Calculated properties

[DFT (r2SCAN)] Er3GaO (space group Pm-3m) (remark: another spin order may be lower): magnetic moment = 7.94 μB/formula unit
[DFT (r2SCAN)] BaAg3Sn (space group I4mm): magnetic moment = 0.00 μB/formula unit
[DFT-PBE] Cr(SO4)F (space group C2/c): net magnetic moment = 0.00 μB/formula unit
[r2SCAN+rVV10] AlP (space group P42/mnm): total magnetic moment = 0.00 μB/formula unit
[r2SCAN+U] NaFeSnO4 (space group P21/c): net magnetic moment = 0.00 μB/formula unit
[DFT (r2SCAN)] Ca2TiMnO6 (space group P4/mmm) (remark: not the ground state): magnetic moment = 3.02 μB/formula unit
[DFT-PBEsol] CoAg2 (space group Fm-3m) (remark: another spin order may be lower): magnetic moment = 1.81 μB per formula unit
[r2SCAN+U] ScCrTeO6 (space group P321) (remark: the magnetic order is undecided): total magnetic moment per formula unit = 1.00 μB
[DFT (r2SCAN)] BaSrPdO3 (space group Imm2): magnetic moment per formula unit = 0.00 μB
[DFT (r2SCAN)] Pt11AlGe24 (space group P2/m): net moment = 0.00 μB/formula unit
[DFT (r2SCAN)] ScAm2TaO7 (space group Imma): net moment per formula unit = 12.00 μB
[optB86b-vdW] TiTa2CN2 (space group P3m1) (remark: another spin order may be lower): net moment = 0.60 μB/formula unit
[DFT-PBEsol] MoIr3Mn2 (space group C2/m) (remark: not the ground state): magnetic moment = 2.52 μB per formula unit
[DFT (r2SCAN)] NdMnN2 (space group I-42d) (remark: 4f moments left out): net moment = 0.00 μB/formula unit
[DFT (r2SCAN)] Hf2MnSi2 (space group C2/m): total spin moment per formula unit = 0.00 μB
[DFT-PBEsol] In5Ge3 (space group P-4m2): total magnetic moment = 0.00 μB/formula unit